Simulation summary

r²SCAN gives AlSiO<sub>6</sub>P (space group I222, No. 23) a volumetric mass density of 1.78 g/cc, an energy relative to competing phases of 70 meV/atom and a cohesive energy of the solid of 6.03 eV/atom.
GGA-PBEsol predicts that B27 titanium monosilicide has an electron-phonon resistivity at 300 K of 19.4 μΩ cm. Experimentally, it has a resistivity of 63 μΩ cm (298 K).
HSE predicts that Zn<sub>4</sub>TeS<sub>3</sub> (space group I-42m, No. 121) has a calculated minimum direct band gap of 2.70 eV.
GGA-PBEsol predicts that the (110) facet of titanium tin sulfide (TiSnS<sub>4</sub>) (space group Imma, No. 74) (t<sub>film</sub> = 10.0 Å) has a surface EA of 5.37 eV.